When an Al$_{i}$ center in MgSnN$_{2}$ (#33) is calculated with r²SCAN (remark: may include the filling of a band, with the framework broken), the binding energy of one added Al atom is -3.07 eV.